Computed values

[PBE+D3] NaCl-type LaSe: unit cell volume (8 atoms) = 219.7 Å³, volume per atom = 27.46 Å³
[DFT (r2SCAN)] W2FePt9 (P4/mmm, tetragonal): conventional cell volume (Z = 1) = 181.7 Å³
[DFT (PBEsol)] Ga2AlN3 (P63mc): unit-cell volume (12 atoms) = 132.9 Å³, volume per atom = 11.07 Å³
[DFT (r2SCAN)] La2Hf2O7 (Cmc2_1, orthorhombic): unit cell volume = 641.1 Å³, number of atoms in the cell = 44
[SevenNet-0 (machine-learned potential)] Ca2CoNaN (P4/mmm): unit cell volume = 99.94 Å³, number of atoms in the cell = 5
[r2SCAN+rVV10] CsNaPdSb2 (Cmcm, orthorhombic): unit cell volume = 627.4 Å³, number of atoms in the cell = 20, volume per atom = 31.37 Å³
[hybrid DFT (HSE06)] Ta3W2 (I4/mmm, tetragonal): unit cell volume (10 atoms) = 170.6 Å³, volume per atom = 17.06 Å³
[hybrid DFT (HSE06)] Li2InSb (Fm-3m, cubic): volume of the conventional unit cell (16 atoms) = 337.8 Å³
[PBE+U] Ba2TiSnO6 (Fm-3m): cell volume V = 554.4 Å³, number of formula units Z = 4
[hybrid DFT (HSE06)] Nb (Fd-3m): cell volume = 441.7 Å³, number of atoms in the cell = 24, volume per atom = 18.40 Å³
[MACE-MPA-0 (machine-learned potential)] ordered Hf0.5Ti0.5N (P-6m2, hexagonal): conventional cell volume (4 atoms) = 42.46 Å³
[DFT (r2SCAN)] PtSi3 (P-3m1, trigonal): unit cell volume = 1411 Å³, number of formula units Z = 20, volume per atom = 17.64 Å³